Y10CoZn3 (P63/mmc)
functional: r²SCAN
maximum sphere-projected spin moment: 0.32 μ_B